Computed values

* Mn3Pd7 [C2/m]: r2SCAN volume of the unit cell 297.8 Å³, number of formula units Z 2
* NbCuTe₂ [P2₁/m]: r2SCAN volume of the unit cell 181.4 Å³, number of formula units Z 2
* AlInN₂ [I-42d]: r²SCAN+rVV10 volume of the unit cell 202.2 Å³, number of formula units Z 4, volume per atom 12.64 Å³
* PtRh₃V₄ [Pmma]: r2SCAN volume of the unit cell (Z = 2) 220.0 Å³